Simulation summary

## La₅Os₂O₁₂ in C2/m, #12
HSE06 results
sizes of the largest moments within atomic spheres (Os): 0.75 μB
sizes of the largest moments within atomic spheres (O): 0.13 μB

## CoO₂ in C2/m, #12
HSE06 results
sizes of the largest moments within atomic spheres (Co): 0.84 μB
sizes of the largest moments within atomic spheres (O): 0.12 μB

## Ce₅Ta₂O₁₂ in C2/m, #12
HSE06 results
sizes of the largest moments within atomic spheres (Ce): 0.96 μB
sizes of the largest moments within atomic spheres (Ta): 0.17 μB

## Ba₂CuF₆ in I4/mmm, #139
HSE06 results
sizes of the largest moments within atomic spheres (Cu): 0.81 μB

## PdNbI₆ in C2/m, #12
HSE06 results
sizes of the largest moments within atomic spheres (Nb): 0.79 μB

## Li2CeCmMo4O16 in P-4
HSE06 results
sizes of the largest moments within atomic spheres (Cm): 6.50 μB
sizes of the largest moments within atomic spheres (Ce): 0.95 μB

## Li₂CuFeO₄ in P2/m, #10
HSE06 results
sizes of the largest moments within atomic spheres (Fe): 4.03 μB
sizes of the largest moments within atomic spheres (Cu): 1.06 μB
sizes of the largest moments within atomic spheres (O): 0.41 μB

## Ca2U2O7 in P-1
HSE06 results
sizes of the largest moments within atomic spheres (U): 0.85 μB

## Tl₃WI₂Br₆ in P1̄, #2
HSE06 results
sizes of the largest moments within atomic spheres (W): 1.27 μB
sizes of the largest moments within atomic spheres (I): 0.18 μB
sizes of the largest moments within atomic spheres (Tl): 0.16 μB

## Co2GeF8 in P-1
HSE06 results
sizes of the largest moments within atomic spheres (Co): 2.64 μB

## roemerite (Fe₃(SO₄)₄·14H₂O)
HSE06 results
sizes of the largest moments within atomic spheres (Fe): 4.09 μB

## Fe2(SO4)3 in R-3
HSE06 results
sizes of the largest moments within atomic spheres (Fe): 4.12 μB
experimental value: Fe2(SO4)3 (monoclinic, P21/c): ordered moment = 4.52 μB (for Fe, neutron diffraction)

## Mn₃(P₂O₇)₂ in P1, #1
HSE06 results
sizes of the largest moments within atomic spheres (Mn): 4.12 μB

## TlVAsO₆ in C2, #5
HSE06 results
sizes of the largest moments within atomic spheres (V): 0.78 μB

## KLiPdF₅ in C2/c, #15
HSE06 results
sizes of the largest moments within atomic spheres (Pd): 0.56 μB

## TiBiH in P4/nmm, #129
HSE06 results
sizes of the largest moments within atomic spheres (Ti): 0.17 μB